Calculated properties

According to DFT (r2SCAN), Sn₃AlAg₂Ge₃ [P3̄m1] has a formation energy per atom of 0.05 eV/atom. According to r²SCAN+rVV10, P6/mmm Li3N(11-20) on R-3m Ba3Nb2O8(01-12) has a separation work of 1.34 J/m^2, a shortest nearest-neighbour distance across the interface of 1.89 Å and an interfacial dipole of 1.06 eV. According to r²SCAN+U, Cr2SiO4 [Fddd] (at 300 K) has a median mean free path Λ of thermal energy carriers of 49 nm, a median group velocity vg of the heat carriers of 3.6 km s⁻¹ and a median relaxation time τ of the heat carriers of 12 ps. At the r²SCAN+rVV10 with HSE06 band edges level, a phosphorus self-interstitial in AlK₃P₂ [P1̄] (remark: further charges may be stable) shows a ZPL (e⁻ capture at q = 0) of 0.61 eV, a Franck–Condon shift for electron capture at charge 0 of 0.38 eV, a mean phonon energy ħω for electron capture at q = 0 of 40 meV, a Huang–Rhys factor (lower bound) for electron capture in the 0 charge state of 9.5 and a classical energy barrier to non-radiative electron capture by the defect in charge state 0 of 0.04 eV. According to DFT (r2SCAN), Pt₅MnMg₆ [Immm] has a density of states at the Fermi energy of 0.24 per eV per atom. According to PBEsol, for the best-conducting or the mean polarisation, Zn₃Ni₁₂Hf [Im3̄m] (wavelength: 633, thickness: 10) (remark: above a zero of ε1 at 1.18 eV that is too damped to count) has a lowest plasmon energy (best-conducting or mean polarization) of 11.91 eV. At the DFT (r2SCAN) level, Ca₂TlCs₂F₇ [I4/mmm] shows a conduction-band effective mass of 0.82 mₑ. At the r²SCAN+rVV10 level, MnCeRbTe₃ [Cmcm] shows a cell volume per atom of 36.3 A^3/atom. According to DFT (r2SCAN), a free-standing 2D crystal of titanium disulfide (remark: without LO-TO splitting) has a highest Γ-point phonon frequency of 396 1/cm. According to hybrid DFT (HSE06), W₂TaSe₄S₂ [R3m] has a size of the largest magnetic moment inside any tantalum atomic sphere of 0.38 μB. At the hybrid DFT (HSE06) level, Al₂SrC₂ [P3̄m1] shows a calculated bandgap energy of 1.10 eV. At the DFT (r2SCAN) level, monoclinic holmium oxide shows a cV(298 K) of 0.268 J/g·K. According to DFT (r2SCAN), Pd5HgAs [P4/mmm] has a cell volume per atom of 16.3 A^3/atom. At the r²SCAN+U level, copper(II) tantalate [Immm] shows a calculated density of 8.13 g/cm^3 and a ΔE vs. competing phases of 18 meV per atom. According to DFT (r2SCAN), molybdenum triboride [R3̄m] has a cell volume per atom of 9.1 A^3/atom. According to DFT (r2SCAN), AlCaAs [Pnma] has a shortest Al–As bond length of 2.49 Å and a shortest Ca–As bond length of 2.97 Å.